First-principles data

Y4ScIn in P21/m by r2SCAN -> formation energy -0.13 eV atom⁻¹
intermetallic W4Ta7Mo5 in P-43m, no. 215 by PET-OMat-S (machine-learned potential) -> speed of sound (shear waves, polycrystal) 2.171 km/s, elastic Debye temperature θ_D 284.0 K
VMn4Co10Ge5 (vanadium manganese cobalt germanide) in R-3m, no. 166 by r2SCAN+SOC -> orbital magnetic moment of vanadium with spins along c 0.008 μB, orbital moment μ_L of V for spins parallel to the a axis 0.007 μB
C14H13NO6 in P-1, no. 2 by r2SCAN+rVV10 -> average Bader volume per C atom 8.8 Å^3, average Bader volume per H atom 5.0 Å^3, average Bader volume per O atom 16.1 Å^3, average Bader volume per N atom 13.5 Å^3
Rb2BeF4 in Pnma by r2SCAN -> elastic constant C11 56.7 GPa, elastic constant C12 23.0 GPa, elastic constant C13 23.8 GPa, elastic constant C22 53.2 GPa, elastic constant C23 18.8 GPa, elastic constant C33 51.8 GPa
KAgMnBr4 (potassium silver manganese bromide) in P21/m, no. 11 by HSE06 -> size of the largest magnetic moment inside any manganese atomic sphere 4.40 μB
FeRh2Ir2 in Immm by r2SCAN -> DOS at the Fermi level 0.97 per eV per atom
SrLaAgS3 in P21/m by r2SCAN+rVV10 -> root-mean-square displacement of Ag along one axis at 298 K 0.134 Å, root-mean-square displacement of Sr along one axis at 298 K 0.099 Å, root-mean-square displacement of La along one axis at 298 K 0.087 Å, root-mean-square displacement of S along one axis at 298 K 0.096 Å
ordered AlAs0.8Sb0.2 in R3m, no. 160 by SevenNet-0 (machine-learned potential) -> formation energy -0.42 eV atom⁻¹
ordered Mg0.8Zn0.2Se in R3m, no. 160, V_Mg, 3a site at x = 0, y = 0, z = 0.4, growth conditions giving the lowest defect formation energy by r2SCAN+rVV10 with HSE06 band edges -> defect formation energy of the +2 charge state for E_F at the valence band edge 1.29 eV, defect formation energy of the -1 charge state for E_F at the valence band edge 3.20 eV, defect formation energy of the -2 charge state for E_F at the valence band edge 5.03 eV
aluminum tantalate in I41md, no. 109, H_i by r2SCAN with HSE06 band edges -> luminescence band width at 300 K for capture of a hole by the defect with charge 0 0.71 eV
ordered Ca2SiSe3.5S0.5 in Pm, no. 6, +1.6% (100) biaxial strain by PBEsol -> strain energy E_s 2.436 meV/atom, average in-plane stress (tensile positive) 0.966 GPa
HfTa2B4 in Immm by r2SCAN -> Drude plasma energy ħΩ_p 4.10 eV, Fermi-surface rms average of v_F 7.32 ×10⁵ m/s, resistivity–mean free path product (ρλ) 23.0 ×10⁻¹⁶ Ω m², minimum unscreened plasma frequency 3.88 eV, largest intraband plasma frequency 4.38 eV, ρλ product along the best axis 19.5 ×10⁻¹⁶ Ω m²
Cu4AlSn in F-43m by PET-MAD-S 1.6 (machine-learned potential) -> VRH shear modulus G 41.64 GPa, aggregate Young's modulus Y (VRH) 111.1 GPa, C11 149.2 GPa, C12 93.25 GPa, C44 54.36 GPa, ν (Hill average) 0.335
AlN (11-20)/MgS (100) junction by r2SCAN+rVV10 with HSE06 band edges -> valence band step from MgS to AlN -0.330 eV, conduction band step from MgS to AlN 1.48 eV
ordered Hf0.5Ti0.5B2 in Immm, no. 71 by r2SCAN -> EFG tensor eigenvalue V_zz for Hf 8.64 ×10²¹ V/m², electric field gradient asymmetry η at the hafnium nucleus 0.14, magnitude of e²qQ/h at the Hf site 704 MHz, highest zero-field quadrupole resonance frequency of the Hf nuclei 151 MHz, EFG tensor eigenvalue V_zz for Ti 2.50 ×10²¹ V/m², electric field gradient asymmetry η at the titanium nucleus 0.07